Simulation summary

Al4NP2Sb [P3m1] was studied in r²SCAN+SOC, where its volume per atom equals 19.7 A^3/atom. Within r2SCAN meta-GGA, Ti2TaNb [Cmcm] is found to have a CIELAB lightness L* of 76, a CIE 1976 a* coordinate of 4, a CIELAB b* of 2 and a CIE 1976 a,b chroma of 4. the Sc-Zr-In compound Sc5ZrIn3 [P63/mcm] was studied in r2SCAN meta-GGA, where its ΔEf equals -0.46 eV/atom. La2GeI2 [R-3m] was studied in r²SCAN with spin–orbit coupling (remark: The undoped crystal's own electrons and holes change the coefficient by 10 μV/K or more up to 10¹⁹ per cm³ at 600 K and up to 10²⁰ at 900 K, and the second set's often at heavier doping and lower temperature too. Those values, of which some even have their sign reversed, hang on the gap, and on giving electrons and holes the same relaxation time. r2SCAN usually makes a gap too narrow. HSE06 gives these bands a gap of 0.60 eV), where its intrinsic a-axis conductivity normalised by the relaxation time τ at room temperature equals 0.00031 ×10¹⁸ per Ω m s, its intrinsic a-axis conductivity normalised by the relaxation time τ at 600 K equals 0.18 ×10¹⁸ per Ω m s, its intrinsic a-axis conductivity normalised by the relaxation time τ at 900 K equals 1.8 ×10¹⁸ per Ω m s, its intrinsic σ/τ along c at room temperature equals 7.7e-06 ×10¹⁸ per Ω m s, its intrinsic σ/τ along c at 600 K equals 0.0025 ×10¹⁸ per Ω m s and its intrinsic σ/τ along c at 900 K equals 0.018 ×10¹⁸ per Ω m s.